Computed values

## Ti7Tc3O20 (I4_1md)
r²SCAN+U results
unit cell volume: 1278 Å³
number of formula units Z: 4

## TiTaNi2Al3Si (Pmm2)
MACE-MPA-0 (machine-learned potential) results
unit cell volume: 112.8 Å³
number of atoms in the cell: 8
volume per atom: 14.10 Å³